DFT results

Crystal	Space group	Theory	Result
TlLaSTe	R3m	vdW-DF3-opt2	cell volume (hexagonal axes, 12 atoms) 392.6 Å³
AuIn2Sn2Sb	R-3m	optPBE-vdW	unit cell volume (hexagonal axes) 493.9 Å³; number of formula units Z 3
Zn3PbSn2P6	P-4m2	PBE	unit cell volume 284.0 Å³; number of formula units Z 1
H3OBr	R3m	HSE06+D3	unit-cell volume (hexagonal axes) 205.0 Å³; number of formula units Z 3
AuCuInSn	P3m1	MACE-MPA-0 (machine-learned potential)	unit cell volume 85.27 Å³; number of formula units Z 1
C24H30N8O6S2	P-1	r2SCAN+rVV10	unit cell volume 668.5 Å³; number of formula units Z 1; volume per atom 9.550 Å³
Mn2O3F	C2	r2SCAN+U	volume of the conventional unit cell 482.9 Å³; number of formula units Z 8; volume per atom 10.06 Å³
bcc tungsten	-	PBE	cell volume (2 atoms) 32.32 Å³